DFT results

With r²SCAN+U, we obtain for Co2V2O7 (space group P21/c) a bulk over shear modulus of 2.15, a longitudinal sound speed of 6.43 km/s, a transverse sound speed of 3.45 km/s, a mean sound speed of 3.85 km/s, a Debye temperature of 505 K and a minimum lattice thermal conductivity of 1.4 W/(m K).

Calculations on Mg2 Sr3 (space group No. 123) with DFT (r2SCAN) (remark: metallic, and in good metals electrons carry most of the heat) yield a bulk over shear modulus of 1.61, a longitudinal sound speed of 3.57 km/s, a transverse sound speed of 2.08 km/s, a mean sound speed of 2.31 km/s, a Debye temperature of 200 K and a minimum lattice thermal conductivity of 0.36 W/(m K).